cubic LaH₂ (110) deposited on cubic AlAs (110) | r2SCAN+rVV10 (remark: this method failed a lab check: work of separation) | work of separation (WoS) 1.74 J m-2
BaPtIn2 [Cmcm] | r2SCAN | Eliashberg coupling constant λ 0.36 | Σλ_ν/λ for the three lowest phonon branches (ν = 1–3) 27 % | superconducting transition temperature 0.00 K | T_c (anisotropic) 0.00 K | phonon-enhanced Sommerfeld coefficient 5.2 mJ/(K² mol of formula units) | spin-summed Fermi-level DOS 0.40 per eV per atom
Y₂SiO₄(CO₃) [P1̄, No. 2], neutral vacant Y site, Wyckoff position 2i (0.24, 0.33, 0.31), Y-rich limit | r2SCAN | E_f (unrelaxed) 16.79 eV | variation of the total magnetic moment 1 μ_B
tin(II) sulfide (SnS) [R3m, No. 160] | r2SCAN with spin–orbit coupling | hole-band spin splitting 130 meV | spin-splitting energy ΔE (CB) 160 meV